With r²SCAN, we obtain for LaTcSiN (P4/nmm, #129) a resistivity–mean free path product along the worst axis of 88.2 ×10⁻¹⁶ Ω m². With r²SCAN, we obtain for CaRu4B4 (P42/n) a resistivity–mean free path product along the worst axis of 22.0 ×10⁻¹⁶ Ω m². With r²SCAN, we obtain for MgCoGa4 (Pmma) a resistivity–mean free path product along the worst axis of 32.9 ×10⁻¹⁶ Ω m². With r²SCAN, we obtain for Ag₂ZnGa₂ (Cmc2₁, #36) a resistivity–mean free path product along the worst axis of 17.4 ×10⁻¹⁶ Ω m².